DFT results

1. GeSeSn$_{2}$Te$_{2}$ (space group #156): GGA-PBEsol formation energy per atom -0.27 eV/atom
2. CaTe$_{5}$Zn$_{4}$ (space group #119): r2SCAN+rVV10 formation energy per atom -0.71 eV/atom
3. CuNi$_{5}$Rh$_{6}$ (space group #71): r²SCAN formation energy per atom 0.05 eV/atom
4. Cu2B2Se3S (space group C2): r²SCAN formation energy per atom -0.24 eV/atom
5. RbLi2Be2F7 (space group P21/c): r²SCAN formation energy per atom -3.37 eV/atom
6. C$_{4}$Si$_{3}$Ti (space group #38): GGA-PBEsol formation energy per atom -0.13 eV/atom
7. Au$_{4}$LaSn$_{3}$ (space group #123): r²SCAN formation energy per atom -0.40 eV/atom
8. V$_{0.5}$Ta$_{0.5}$B$_{2}$ (space group #191), random substitutional alloy: r²SCAN formation energy per atom -0.71 eV/atom